First-principles data

Calculations on intermetallic MnFe$_{2}$Pd$_{4}$Co$_{5}$ (Pmm2, orthorhombic) with DFT-PBEsol yield a volume of the unit cell (Z = 1) of 147.5 Å³.

With DFT-r2SCAN, we obtain for TiMnB$_{4}$ (titanium manganese boride) (P6/mmm, hexagonal) a volume of the unit cell (6 atoms) of 48.90 Å³.

Calculations on Ga$_{5}$PAsSb$_{3}$ (R3m, rhombohedral) with PBE+D3(BJ) yield a volume of the unit cell (hexagonal axes) of 783.3 Å³ and a number of formula units Z of 3.

With SevenNet-l3i5 (machine-learned potential), we obtain for TiAu6Ag (C2/m) a volume of the unit cell of 283.7 Å³ and a number of atoms in the cell of 16.

With GFN1-xTB (tight binding), we obtain for Al$_{3}$InAs$_{3}$P (P3m1, trigonal) a volume of the unit cell (8 atoms) of 181.6 Å³.

With DFT-PBEsol, we obtain for intermetallic Fe$_{3}$Pd$_{3}$PtNi$_{2}$ (Cm, monoclinic) a volume of the unit cell (18 atoms) of 230.5 Å³ and a volume per atom of 12.81 Å³.

With DFT-r2SCAN, we obtain for intermetallic MoNi$_{5}$Rh$_{6}$ (Cmmm, orthorhombic) a volume of the unit cell of 304.8 Å³ and a number of atoms in the cell of 24.

Calculations on intermetallic Co$_{3}$NiSn$_{2}$ (Amm2, orthorhombic) with PET-OMat-S (machine-learned potential) yield a volume of the unit cell of 167.5 Å³, a number of atoms in the cell of 12 and a volume per atom of 13.96 Å³.

With DFT-r2SCAN, we obtain for ZrNb$_{5}$N$_{6}$ (zirconium niobium nitride) (Cmmm, orthorhombic) a volume of the unit cell of 263.4 Å³ and a number of formula units Z of 2.

With r2SCAN+rVV10, we obtain for Hg$_{3}$(SO$_{4}$)$_{2}$(OH)$_{2}$·H$_{2}$O (C2/c, monoclinic) a volume of the unit cell (80 atoms) of 892.0 Å³.

With rev-vdW-DF2, we obtain for PdIF (I4mm, tetragonal) a volume of the unit cell (24 atoms) of 672.2 Å³.

With DFT-HSE06, we obtain for Cd$_{3}$K$_{2}$GeP$_{4}$ (Cm, monoclinic) a volume of the unit cell of 507.8 Å³ and a number of formula units Z of 2.

Calculations on CaMg2Cu2 (Cmmm) with DFT-r2SCAN yield a volume of the unit cell (Z = 4) of 401.0 Å³ and a volume per atom of 20.05 Å³.

Calculations on PbPtSe (lead platinum selenide) (P2$_{1}$3, cubic) with DFT-r2SCAN yield a volume of the unit cell of 266.2 Å³ and a number of formula units Z of 4.

Calculations on intermetallic MgRhPtAl (F-43m, cubic) with DFT-r2SCAN yield a volume of the unit cell of 226.7 Å³ and a number of atoms in the cell of 16.

Calculations on InAlO$_{3}$ (indium aluminum oxide) (R3m, rhombohedral) with DFT-PBEsol yield a volume of the unit cell (hexagonal axes) of 164.2 Å³ and a number of atoms in the cell of 15.

Calculations on MgRh5 (P-62m) with HSE03 yield a volume of the unit cell of 83.44 Å³ and a number of atoms in the cell of 6.

Calculations on MnAlGe (manganese aluminum germanide) (I4mm, tetragonal) with vdW-DF2 yield a volume of the unit cell (6 atoms) of 85.28 Å³ and a volume per atom of 14.21 Å³.

With DFT-r2SCAN, we obtain for intermetallic HgCd$_{2}$ (I4/mmm, tetragonal) a volume of the unit cell of 136.9 Å³ and a number of formula units Z of 2.

Calculations on CIn$_{4}$Cl$_{6}$O (R3m, rhombohedral) with HSE06+D3(BJ) yield a volume of the unit cell (hexagonal axes) of 1068 Å³, a number of formula units Z of 3 and a volume per atom of 29.66 Å³.

With r2SCAN+rVV10, we obtain for Ca$_{5}$Ir$_{3}$O$_{12}$ (calcium iridium oxide) (P-62m, hexagonal) a volume of the unit cell of 242.2 Å³ and a number of atoms in the cell of 20.

Calculations on C14 Mg2Lu (P63/mmc) with DFT-r2SCAN yield a volume of the unit cell (12 atoms) of 296.7 Å³.

Calculations on intermetallic Li$_{2}$RhPb (R-3m, rhombohedral) with DFT-r2SCAN yield a volume of the unit cell (hexagonal axes) of 396.7 Å³ and a number of atoms in the cell of 24.

With rev-vdW-DF2, we obtain for SnCu$_{2}$SiO$_{4}$ (Cm, monoclinic) a volume of the unit cell of 244.0 Å³ and a number of atoms in the cell of 16.

With optB88-vdW, we obtain for monoclinic Pt₂SSeTe₂ (Pm) a volume of the unit cell of 139.9 Å³ and a number of atoms in the cell of 6.

Calculations on intermetallic Y$_{2}$Pd$_{2}$Ga (P4/mbm, tetragonal) with PET-OMAD-S (machine-learned potential) yield a volume of the unit cell (Z = 2) of 203.0 Å³.

Calculations on zinc-blende tantalum carbide with PET-MAD-S 1.6 (machine-learned potential) yield a volume of the unit cell of 111.8 Å³ and a number of atoms in the cell of 8.

With DFT-PBE, we obtain for MnCr2O4 (Fd-3m) a volume of the unit cell (Z = 8) of 602.0 Å³ and a volume per atom of 10.75 Å³.

With DFT-r2SCAN, we obtain for ZrRuO$_{4}$ (zirconium ruthenium oxide) (P2$_{1}$/c, monoclinic) a volume of the unit cell (24 atoms) of 267.1 Å³ and a volume per atom of 11.13 Å³.

Calculations on TiCrCN (R3m) with SevenNet-0 (machine-learned potential) (remark: not the ground state) yield a volume of the unit cell (hexagonal axes) of 109.4 Å³ and a number of atoms in the cell of 12.

Calculations on intermetallic NaSn$_{3}$ (Pm-3m, cubic) with DFT-r2SCAN yield a volume of the unit cell (4 atoms) of 104.5 Å³.

With SevenNet-l3i5 (machine-learned potential), we obtain for AlBiO4 (P63mc) a volume of the unit cell of 323.8 Å³, a number of formula units Z of 2 and a volume per atom of 26.98 Å³.